DFT results

Na2SeO4 (space group Fddd), electrons
functional: r2SCAN with spin–orbit coupling
maximum PF/τ at 300 K: 3.0 ×10¹⁰ W/(m K² s)
maximum PF/τ at 600 K: 8.3 ×10¹⁰ W/(m K² s)
maximum PF/τ at 900 K: 15 ×10¹⁰ W/(m K² s)

Bi2OSr4 (space group P2_1/m), conduction electrons
functional: r2SCAN with spin–orbit coupling
remark: The undoped crystal's own electrons and holes change the coefficient by 10 μV/K or more up to 10¹⁸ per cm³ at 600 K and up to 10¹⁹ at 900 K, and the second set's often at heavier doping and lower temperature too. Those values hang on the gap, and on giving electrons and holes the same relaxation time. r2SCAN usually makes a gap too narrow. HSE06 gives these bands a gap of 0.14 eV
maximum PF/τ at 300 K: 1.5 ×10¹⁰ W/(m K² s)
maximum PF/τ at 600 K: 8.3 ×10¹⁰ W/(m K² s)
maximum PF/τ at 900 K: 18 ×10¹⁰ W/(m K² s)